crystal & space group & theory & result \\
\hline
RbPaTe$_{2}$Cl & P2$_{1}$/m & r2SCAN+rVV10 shifted to the HSE06 gap & n$_{∞}$ 2.17; high-frequency dielectric constant ε$_{∞}$ 4.70; refractive index at 589 nm 2.30; double refraction at long wavelengths 0.299; Δn at 589 nm 0.378; photon energy at which the direct absorption coefficient reaches 1 μm⁻¹ 2.39 eV \\
BaAg$_{2}$ZnSn intermetallic & Imm2 & DFT-r2SCAN & calculated energy band gap 0.00 eV \\